{"formula": "BaPbAlTaO6", "sg": "F-43m", "xc": "PBEsol", "conventional cell volume (40 atoms) [Å³]": 492.9}
{"formula": "Ti2SnN", "sg": "P63/mmc", "xc": "PBEsol", "cell volume [Å³]": 113.3, "number of formula units Z": 2}
{"formula": "Ag7V16O40", "sg": "Cm", "xc": "r2SCAN+U", "unit cell volume (126 atoms) [Å³]": 1532}
{"formula": "Cd4ZnS2Se3", "sg": "Imm2", "xc": "PET-OMat-S (machine-learned potential)", "unit-cell volume (20 atoms) [Å³]": 539.6}
{"formula": "BaRh6Bi4", "sg": "P-6m2", "xc": "r2SCAN", "cell volume (11 atoms) [Å³]": 224.2, "volume per atom [Å³]": 20.38}
{"formula": "L21 Ru2VGe", "xc": "r2SCANh", "volume of the unit cell (Z = 4) [Å³]": 212.8}
{"formula": "Ba2Zn3", "sg": "C2/m", "xc": "PET-MAD-S 1.6 (machine-learned potential)", "unit cell volume (10 atoms) [Å³]": 295.8}
{"formula": "antiperovskite Ni3CdC", "sg": "Pm-3m", "xc": "MACE-MPA-0 (machine-learned potential)", "unit cell volume (5 atoms) [Å³]": 57.34, "volume per atom [Å³]": 11.47}
{"formula": "Zr5CN4", "sg": "C2/m", "xc": "PBE", "cell volume [Å³]": 248.0, "number of atoms in the cell": 20}
{"formula": "Ga3Al2P5", "sg": "R3m", "xc": "PET-OMAD-S (machine-learned potential)", "unit cell volume (hexagonal axes, 30 atoms) [Å³]": 607.6}
{"formula": "Au2Ga2SeS3", "sg": "Cm", "xc": "r2SCAN", "volume of the conventional unit cell (16 atoms) [Å³]": 393.2, "volume per atom [Å³]": 24.57}
{"formula": "C15 TaV2", "sg": "Fd-3m", "xc": "PBEsol", "volume of the unit cell [Å³]": 350.5, "number of atoms in the cell": 24}
{"formula": "Mn6Au(P3O10)(P2O7)2", "sg": "P21/m", "xc": "r2SCAN+U", "unit cell volume (Z = 2) [Å³]": 932.5}
{"formula": "antifluorite lithium selenide", "sg": "Fm-3m", "xc": "PET-OMat-S (machine-learned potential)", "volume of the conventional unit cell [Å³]": 215.9, "number of formula units Z": 4}
{"formula": "Mg6NiGa2", "sg": "P-62m", "xc": "PBE", "conventional cell volume [Å³]": 171.9, "number of atoms in the cell": 9, "volume per atom [Å³]": 19.10}
{"formula": "rock salt beryllium oxide", "xc": "MACE-MPA-0 (machine-learned potential)", "conventional cell volume [Å³]": 48.80, "number of formula units Z": 4}